First-principles data

crystal; space group; theory; result
hexagonal AlSc2P3; No. 187; SevenNet-l3i5 (machine-learned potential); "conventional cell volume 109.0 Å³; number of atoms in the cell 6; volume per atom 18.17 Å³"
Cr3C2N; R-3m; PBE; "volume of the unit cell (hexagonal axes) 148.3 Å³; number of atoms in the cell 18; volume per atom 8.240 Å³"
La3Pt3In2Ga; Amm2; PBEsol; unit cell volume (18 atoms) 404.7 Å³
Be3Zn2SeTe4; R3m; PBEsol; conventional cell volume (hexagonal axes, Z = 3) 696.7 Å³
orthorhombic Pb3ZnS3Se; No. 38; r2SCAN; "unit cell volume 400.6 Å³; number of formula units Z 2"
LiBi; P63/mmc; PBEsol; unit cell volume (4 atoms) 89.78 Å³
La2GaAl2Sb; P-6m2; r2SCAN; "unit cell volume 153.2 Å³; number of formula units Z 1"
Li2S2O6·2H2O; Pnma; r2SCAN+rVV10; "unit-cell volume 601.6 Å³; number of formula units Z 4"
cubic B4PN3; No. 215; MACE-MPA-0+D3(BJ) (machine-learned potential); "unit cell volume 59.60 Å³; number of atoms in the cell 8"
trigonal CdSr2O3; No. 164; SevenNet-0 (machine-learned potential); "volume of the conventional unit cell 96.96 Å³; number of formula units Z 1"
Sr2ZnGa2; C2/m; r2SCAN; unit-cell volume (20 atoms) 525.2 Å³
orthorhombic Zr2PON; No. 59; r2SCAN+rVV10; cell volume V (Z = 4) 288.2 Å³
tetragonal Ni2Rh4Ti2B; No. 139; SevenNet-l3i5 (machine-learned potential); unit cell volume (Z = 2) 236.3 Å³
tetragonal In5N3As2; No. 119; PBEsol; "unit-cell volume 406.7 Å³; number of formula units Z 2"
tetragonal SnCo2LaSi; No. 107; r2SCAN; unit cell volume (Z = 2) 181.7 Å³
LaSc2Al3; P4/mmm; r2SCAN; "unit-cell volume 131.0 Å³; number of atoms in the cell 6"
BaSnRhGe2; Fmm2; WC; "cell volume V 455.7 Å³; number of formula units Z 4; volume per atom 22.78 Å³"
Cr2GaN; P63/mmc; r2SCAN; conventional cell volume (Z = 2) 93.66 Å³
HfZrCr4; P-3m1; PBEsol; "conventional cell volume 173.7 Å³; number of formula units Z 2"
tetragonal AlGa4Ir; No. 140; r2SCAN; "unit cell volume 398.4 Å³; number of formula units Z 4; volume per atom 16.60 Å³"
Li2MgHg; P4/mmm; MACE-MPA-0 (machine-learned potential); "volume of the conventional unit cell 74.86 Å³; number of formula units Z 1"
triclinic SnZnCu2SSe3; No. 1; PET-MAD-S 1.6 (machine-learned potential); unit cell volume (8 atoms) 178.4 Å³
cubic Mg4TeS3; No. 215; vdW-DF3-opt2; "unit cell volume 201.4 Å³; number of formula units Z 1; volume per atom 25.18 Å³"
Ga4Al4P6S3; Cmc21; r2SCANh; "unit-cell volume 1427 Å³; number of formula units Z 4"